A (20-1)-oriented surface of V₇Al₄₅ [C2/m] (Al-terminated, with Al and Al beneath and, on the other side, terminated by 4 Al, with V beneath) was studied in DFT (r2SCAN), where its mean surface energy equals 1.40 J/m² and its mean tensile surface stress averaged over directions equals 2.1 N/m.

Within DFT (r2SCAN), a (10-11)-oriented surface of Mg₅Rh₂ [P6₃/mmc] (Mg-terminated, with Mg and 2 Rh beneath and, on the other side, Mg-terminated, with 2 Rh beneath) is found to have a mean surface energy of 1.17 J/m² and a mean tensile surface stress averaged over directions of 0.5 N/m.

A (101)-oriented surface of ThSiSe [I4/mmm] (Si-terminated, with Se beneath and, on the other side, Se-terminated, with Th beneath) was studied in DFT (r2SCAN), where its mean surface energy equals 1.17 J/m² and its mean tensile surface stress averaged over directions equals 1.7 N/m.

The (001) surface of MnN2Se2 [C2/m] (ending in Se over Mn and, on the other side, ending in N over N) was studied in r²SCAN+rVV10, where its mean surface energy equals 0.084 J/m², its cleavage energy equals 10.5 meV/Å² and its mean tensile surface stress averaged over directions equals 0.1 N/m.

Within DFT (r2SCAN), a (110)-oriented surface of YScAl₄ [F-43m] (terminated by 2 Al, with YScAl₂ beneath and, on the other side, YScAl₂-terminated, with 2 Al beneath) is found to have a mean surface energy of 1.52 J/m² and a mean tensile surface stress averaged over directions of 1.1 N/m.

A (103)-oriented surface of Ag₃InGa₂Se₆ [I-4] (terminated by 2 Se, with Se and 3 Ga beneath and, on the other side, terminated by 3 Ag, with 2 Se beneath) was studied in r²SCAN+rVV10, where its mean surface energy equals 0.48 J/m² and its mean tensile surface stress averaged over directions equals 0.1 N/m.

A (01-15)-oriented surface of Bi₂Ge₃Te₆ [R3m] (terminated by a half layer of Ge, with Ge, Te, Te, Bi and Te beneath and, on the other side, terminated by a half layer of Ge, with Te, Te, Bi and Ge beneath) was studied in r²SCAN+rVV10, where its mean surface energy equals 0.45 J/m² and its mean tensile surface stress averaged over directions equals 0.4 N/m.

Within r²SCAN+U, a (011)-oriented surface of Ag₂NiGaF₇ [Imma] (terminated by F (out of 3 F), with F, 2 F, AgNi₂Ga, 2 F, F, 3 F and F beneath and, on the other side, terminated by 2 F (out of 3 F), with F beneath) is found to have a mean surface energy of 0.54 J/m², an empty surface states below conduction bottom of 0.12 eV and a mean tensile surface stress averaged over directions of 1.3 N/m.

The (11-20) surface of YPdIn [P-62m] (ending in In over 2 Y and, on the other side, ending in 2 In over 3 Pd) was studied in DFT (r2SCAN), where its mean surface energy equals 1.30 J/m² and its mean tensile surface stress averaged over directions equals 0.9 N/m.

A (100)-oriented surface of NbRuB [Pmma] (B-terminated, with Nb beneath and, on the other side, Ru-terminated, with NbRuB beneath) was studied in DFT (r2SCAN), where its mean surface energy equals 3.00 J/m² and its mean tensile surface stress averaged over directions equals 2.8 N/m.

A (110)-oriented surface of Ag₂CdSiSeS₃ [Cm] (terminated by a half layer of Se, with Ag beneath and, on the other side, terminated by a half layer of Se, with Cd beneath) was studied in DFT (r2SCAN), where its mean surface energy equals 0.44 J/m², its filled surface states above valence top equals 0.50 eV and its mean tensile surface stress averaged over directions equals 0.2 N/m.

The (110) surface of Cu2ZnGeSe4 [I-4] (ending in CuGeSe2 over CuZnSe2 and, on the other side, ending in CuZnSe2 over CuGeSe2) was studied in DFT (r2SCAN), where its mean surface energy equals 0.50 J/m² and its mean tensile surface stress averaged over directions equals 0.5 N/m.